DFT-r2SCAN run on NbBaAsO6 (space group P312) finished: electron effective mass in the ab plane = 0.60 m0, electron m* (∥ c) = 2.9 m0
HSE06 + SOC run on CuY3GeSe7 (space group P63), holes in the valence band finished: absolute Seebeck coefficient S(T = 900 K) at doping level N = 1e+18 cm⁻³ = 650 μV/K, absolute Seebeck coefficient S(T = 900 K) at doping level N = 1e+19 cm⁻³ = 453 μV/K, absolute Seebeck coefficient S(T = 900 K) at doping level N = 1e+20 cm⁻³ = 261 μV/K, absolute Seebeck coefficient S(T = 900 K) at doping level N = 1e+21 cm⁻³ = 97 μV/K
r²SCAN shifted to the HSE06 gap run on ZnBaOSe (space group Cmcm) finished: refractive index along the a axis at 589 nm = 2.44, n (E ∥ b, λ = 589 nm) = 2.31, n (E ∥ c, λ = 589 nm) = 2.22
DFT-r2SCAN run on Bi2RhNi (space group P-3m1) finished: EFG Vzz (Bi) = 16.7 ×10²¹ V/m², Bi quadrupolar asymmetry parameter ηQ = 0.00, modulus of the bismuth nuclear quadrupole coupling e²Qq/h = 171 MHz, highest NQR transition frequency for Bi = 28.4 MHz